Formula, Space group, System, Method, Result
InSiP3, Pnma, -, r2SCAN meta-GGA, hole eff. mass (c direction) 0.32 mₑ; a-axis hole effective mass 0.80 mₑ; b-axis hole effective mass 1.4 mₑ
F5Nb, "P4/n, No. 85", at a pressure of 4.5 GPa, EV93, theoretical minimum vertical band gap 5.245 eV
Bi10O24Se3, "C2, No. 5", -, HSE06 hybrid DFT, theoretical lowest direct bandgap 3.98 eV; theoretical band gap including spin-orbit coupling 3.60 eV; theoretical SOC-corrected minimum direct gap 3.66 eV
Ca2AsSb2, Immm, -, WC, theoretical band gap Eg 0.00 eV
BaFe2O4, "Cmc2_1, No. 36", -, r²SCAN+U shifted to the HSE06 gap, "refractive index at 589 nm for light polarized along a 2.01; n (E ∥ b, λ = 589 nm) 2.02; refractive index along the c axis at 589 nm 2.00"
SbSc2Se, "Pnma, No. 62", -, r2SCAN meta-GGA, closest Sc–Se contact distance 2.62 Å; closest Sc–Sb contact distance 2.97 Å
GeSc2Te, "R3m, No. 160", -, r2SCAN meta-GGA, real part of the dielectric constant at a wavelength of 633 nm 8.7; dielectric loss factor ε″ at 633 nm wavelength 11
Ag5Ba2Pd5, "Pmmm, No. 47", -, r2SCAN meta-GGA, volume per atom 20.8 Å^3/atom